Task: estimate the r2SCAN meta-GGA result for Al2Ge2O7 (C2/c).
Answer: average linear coefficient of thermal expansion (CTE) at 1300 K 4.9 ×10⁻⁶ K⁻¹

Q: What does r2SCAN meta-GGA give for Y7LaO12 (C2/c)?
A: The average linear coefficient of thermal expansion (CTE) at 100 K is 2.1 ×10⁻⁶ K⁻¹, the average linear coefficient of thermal expansion (CTE) at 200 K is 5.2 ×10⁻⁶ K⁻¹, the average linear coefficient of thermal expansion (CTE) at 300 K is 6.6 ×10⁻⁶ K⁻¹, the average linear coefficient of thermal expansion (CTE) at 400 K is 7.3 ×10⁻⁶ K⁻¹, the average linear coefficient of thermal expansion (CTE) at 500 K is 7.6 ×10⁻⁶ K⁻¹ and the average linear coefficient of thermal expansion (CTE) at 700 K is 7.9 ×10⁻⁶ K⁻¹.

Task: estimate the r2SCAN meta-GGA result for Al7BN8 (Cm).
Answer: average linear coefficient of thermal expansion (CTE) at 200 K 2.0 ×10⁻⁶ K⁻¹, average linear coefficient of thermal expansion (CTE) at 300 K 3.6 ×10⁻⁶ K⁻¹, average linear coefficient of thermal expansion (CTE) at 400 K 4.7 ×10⁻⁶ K⁻¹, average linear coefficient of thermal expansion (CTE) at 500 K 5.3 ×10⁻⁶ K⁻¹, average linear coefficient of thermal expansion (CTE) at 700 K 6.0 ×10⁻⁶ K⁻¹ and average linear coefficient of thermal expansion (CTE) at 1000 K 6.4 ×10⁻⁶ K⁻¹

Q: What does r2SCAN meta-GGA give for perovskite BiSrO3?
A: The average linear coefficient of thermal expansion (CTE) at 100 K is 6.3 ×10⁻⁶ K⁻¹, the average linear coefficient of thermal expansion (CTE) at 200 K is 9.6 ×10⁻⁶ K⁻¹, the average linear coefficient of thermal expansion (CTE) at 300 K is 11.0 ×10⁻⁶ K⁻¹, the average linear coefficient of thermal expansion (CTE) at 400 K is 11.6 ×10⁻⁶ K⁻¹, the average linear coefficient of thermal expansion (CTE) at 500 K is 11.9 ×10⁻⁶ K⁻¹ and the average linear coefficient of thermal expansion (CTE) at 700 K is 12.2 ×10⁻⁶ K⁻¹.